PBEsol run on PbZn2 in P63/mmc finished: cell volume V = 232.3 Å³, number of atoms in the cell = 12, volume per atom = 19.36 Å³
PBE run on Sc2Cu2Be15 in R-3m finished: cell volume V (hexagonal axes) = 562.0 Å³, number of atoms in the cell = 57, volume per atom = 9.860 Å³
LDA run on In3Al3NP5 in P3m1, No. 156 finished: cell volume V = 248.4 Å³, number of atoms in the cell = 12
PBE run on PbRu2SnO6 in P4/mmm, No. 123 finished: cell volume V = 125.4 Å³, number of formula units Z = 1, volume per atom = 12.54 Å³